r2SCAN+rVV10 gives K2 Pd2 Tl1 (space group R-3m) an E_hull of 26 meV atom⁻¹, an atomisation energy per atom of 2.76 eV atom⁻¹, a DOS at EF of 0.46 per eV per atom, an unrenormalised electronic heat capacity coefficient of 5.35 mJ/(mol K²), a volumetric mass density of 4.38 g/cm³ and a formation energy per atom including spin-orbit coupling of -0.151 eV atom⁻¹. r2SCAN gives Cu1 S2 Sc4 (space group Cmcm) an E_hull of 14 meV atom⁻¹, an atomisation energy per atom of 4.99 eV atom⁻¹, a DOS at EF of 0.43 per eV per atom, an unrenormalised electronic heat capacity coefficient of 7.14 mJ/(mol K²) and a volumetric mass density of 3.81 g/cm³.